Formula; Symmetry; Case; Theory; Result
TiZr5N6; P4/mmm; -; PBEsol+DMFT; "largest screened d-shell local moment in the paramagnetic phase 0.149 μB; largest instantaneous d-shell magnetic moment 1.425 μB; quasiparticle mass renormalisation 1.074"
Cr2FeCo9N3; P-3m1; -; PBEsol+DMFT; "largest screened d-shell local moment in the paramagnetic phase 4.344 μB; largest instantaneous d-shell magnetic moment 4.436 μB"
SrRu2O6; P-31m; -; PBEsol+DMFT; "largest screened d-shell local moment in the paramagnetic phase 0.824 μB; largest instantaneous d-shell magnetic moment 1.868 μB; quasiparticle mass renormalisation 1.968"
LiRuO3; R-3; -; PBEsol+DMFT; "largest screened d-shell local moment in the paramagnetic phase 1.208 μB; largest instantaneous d-shell magnetic moment 2.012 μB"
FeCo3Ga2(101); P4/mmm; film 8.1 angstroms in thickness; PBEsol+DMFT; "largest screened d-shell local moment in the paramagnetic phase 2.633 μB; largest instantaneous d-shell magnetic moment 2.824 μB"
MoAl; P4/nmm; -; PBEsol+DMFT; "largest screened d-shell local moment in the paramagnetic phase 0.097 μB; largest instantaneous d-shell magnetic moment 1.740 μB; quasiparticle mass renormalisation 1.082"
Zr3MoIn2C2; P3m1; -; PBEsol+DMFT; "largest screened d-shell local moment in the paramagnetic phase 0.118 μB; largest instantaneous d-shell magnetic moment 1.774 μB; quasiparticle mass renormalisation 1.050"
Y2Mn3NiSi4; P-4m2; -; PBEsol+DMFT; "largest screened d-shell local moment in the paramagnetic phase 2.488 μB; largest instantaneous d-shell magnetic moment 2.924 μB"
TiCo2Sn; P4/mmm; -1% isotropic strain within the (001) plane; PBEsol+DMFT; "largest screened d-shell local moment in the paramagnetic phase 0.430 μB; largest instantaneous d-shell magnetic moment 1.599 μB; quasiparticle mass renormalisation 1.694"
V2Sn3S6Se4; P3m1; uniaxial strain ∥ [11-20]: +2%; PBEsol+DMFT; "largest screened d-shell local moment in the paramagnetic phase 1.055 μB; largest instantaneous d-shell magnetic moment 1.976 μB; quasiparticle mass renormalisation 2.096"
Zr2TiC; P-6m2; -; PBEsol+DMFT; "largest screened d-shell local moment in the paramagnetic phase 0.075 μB; largest instantaneous d-shell magnetic moment 1.544 μB; quasiparticle mass renormalisation 1.050"